1. La4Ni3Os (space group Pmm2): r²SCAN compression modulus 53 GPa
2. Ag3Al (space group Imm2): r²SCAN average partial charge on silver by Bader partitioning -0.34 e, average partial charge on aluminum by Bader partitioning 1.03 e